NaYCu2Sb2 [P-3m1]
functional: r2SCAN
unscreened Drude plasma energy: 2.34 eV
lowest bare plasma energy over all polarisations: 1.11 eV
lowest plasmon energy: 0.71 eV
width of the transparent region above the plasmon frequency: 0.19 eV
solar-weighted absorptance of an optically thick sample: 59 %
daylight transmittance of a 10 nm film: 34 %

CaYPt2Ga2 [No. 164]
functional: r2SCAN
unscreened Drude plasma energy: 5.46 eV
lowest bare plasma energy over all polarisations: 3.83 eV
lowest plasmon energy: 12.86 eV
quasi-static Q_LSPR (−ε_1/ε_2) at 633 nm: 1.0
solar-weighted absorptance of an optically thick sample: 36 %
daylight transmittance of a 10 nm film: 50 %